Simulation summary

compound  symmetry  functional  result
Ta3NbMo4  Im-3m  PET-OMat-S (machine-learned potential)  volume of the unit cell (16 atoms) 270.0 Å³
Cu₂Ca₃O₄Br₂  I4/mmm  r2SCAN+rVV10  unit cell volume 345.0 Å³; number of atoms in the cell 22
In2Ga  P-62m  DFT-PBE  unit cell volume (Z = 3) 223.1 Å³
Al₅Fe₂  P6₃/mmc  DFT-r2SCAN  volume of the conventional unit cell (Z = 4) 390.0 Å³
Pb₃Mg₃TeO₁₄P₂  P321  DFT-r2SCAN  volume of the conventional unit cell 320.6 Å³; number of formula units Z 1
Al₃NiCuIrY₃  P-62c  DFT-PBEsol  unit cell volume (Z = 2) 332.9 Å³; volume per atom 18.49 Å³
alpha-BeI₂  Ibam  rev-vdW-DF2  unit-cell volume 402.7 Å³; number of formula units Z 4; volume per atom 33.56 Å³
ZnCaGe  P6₃/mmc  OFR2  unit cell volume 126.0 Å³; number of formula units Z 2; volume per atom 21.00 Å³
Al₁₂MoNb₂  Cm  DFT-PBEsol  unit cell volume (Z = 2) 494.2 Å³
YMg₂  P6₃/mmc  DFT-PBEsol  unit cell volume (6 atoms) 154.8 Å³
beta-Mg₂Si  -  PET-OMat-S (machine-learned potential)  unit cell volume (Z = 4) 258.1 Å³
Cu₂MoTi₃  P-3m1  DFT-r2SCAN  cell volume V 88.21 Å³; number of atoms in the cell 6
In₄PBi₂Sb  P-4m2  MS-B86bl  conventional cell volume 276.4 Å³; number of atoms in the cell 8; volume per atom 34.55 Å³
AgLaN  P4/nmm  DFT-PBEsol  cell volume V (6 atoms) 133.4 Å³
Sn₂CuAg₅  Pm  DFT-PBEsol  volume of the conventional unit cell 139.9 Å³; number of atoms in the cell 8
InCd₂AgS₄  Pmn2₁  DFT-r2SCAN  cell volume (16 atoms) 400.2 Å³; volume per atom 25.01 Å³
Ga2Se3  I41md  PET-OMAD-S (machine-learned potential)  unit cell volume 551.6 Å³; number of atoms in the cell 20; volume per atom 27.58 Å³
InSc₂Cl₃F₄  Immm  r2SCAN+rVV10  unit-cell volume 908.0 Å³; number of atoms in the cell 40
LiFeS2  I-42d  DFT-r2SCAN  unit cell volume 314.1 Å³; number of atoms in the cell 16
TaGaC  P3m1  DFT-r2SCAN  cell volume V (Z = 2) 79.14 Å³; volume per atom 13.19 Å³
InPb₂SbO₆  P4/mmm  PET-MAD-S 1.6 (machine-learned potential)  cell volume (10 atoms) 138.0 Å³
LuRaCsCl₆  Pc  DFT-PBE  unit cell volume 639.5 Å³; number of formula units Z 2
CsRbAu2O4  Amm2  SevenNet-0 (machine-learned potential)  cell volume V (16 atoms) 388.5 Å³
InHgNa  Pnma  DFT-r2SCAN  volume of the unit cell (12 atoms) 310.8 Å³; volume per atom 25.90 Å³